Simulation summary

## NaPbRhF₆ (space group P4₂nm)
r²SCAN results
energy above hull (E_hull): 42 meV/atom
atomization energy per atom: 3.95 eV/atom
ρ: 5.30 g/cm^3
formation energy with SOC: -2.286 eV/atom

## LaCmS₃ (space group Pnma)
r²SCAN results
energy above hull (E_hull): 0.0 meV/atom
atomization energy per atom: 5.72 eV/atom
ρ: 6.64 g/cm^3
total magnetic moment: 0.00 μB per formula unit
formation energy with SOC: -2.391 eV/atom